Calculated properties

With SOGGA, we obtain for ordered Sn0.5Ge0.5 (Imm2) a wavenumber of the lowest-lying optical phonon at the Brillouin zone centre (negative if imaginary) of 30.28 1/cm.
Calculations on CuAgPS4 (I-4) with HSE06 yield a wavenumber of the lowest-lying optical phonon at the Brillouin zone centre (negative if imaginary) of 46.51 1/cm.
With LDA, we obtain for Pb3SnS3Se (R3m) a wavenumber of the lowest-lying optical phonon at the Brillouin zone centre (negative if imaginary) of 26.96 1/cm.
With MACE-MPA-0 (machine-learned potential), we obtain for Pd2ZrCeSb2 (P-3m1) (remark: not the ground state) a wavenumber of the lowest-lying optical phonon at the Brillouin zone centre (negative if imaginary) of 65.62 1/cm.
With r²SCAN, we obtain for Al2MgGeO6 (R3) a wavenumber of the lowest-lying optical phonon at the Brillouin zone centre (negative if imaginary) of 250.2 1/cm, an average high-frequency dielectric constant of 3.260, an orientationally averaged refractive index in the long-wavelength limit of 1.806 and a refractive index difference ne − no of -0.022.
With r²SCAN, we obtain for InSrNaF6 (P312) (2.5 GPa) a wavenumber of the lowest-lying optical phonon at the Brillouin zone centre (negative if imaginary) of 41.64 1/cm, an average high-frequency dielectric constant of 2.044, an orientationally averaged refractive index in the long-wavelength limit of 1.430 and a refractive index difference ne − no of -0.010.
With PBEsol, we obtain for ordered Hf0.5Zr1.5Cu (P4mm) (constrained to the HfZr3Au2 lattice) a wavenumber of the lowest-lying optical phonon at the Brillouin zone centre (negative if imaginary) of 59.84 1/cm.
With r²SCAN, we obtain for PdLaSb (F-43m) a wavenumber of the lowest-lying optical phonon at the Brillouin zone centre (negative if imaginary) of 102.3 1/cm.